PBEsol+DMFT run on AgBr₆CuIr (R3, #146), ε_biax = -1.2% in the (0001) plane finished: electronic heat capacity coefficient γ = 27.576 mJ/(mol K²)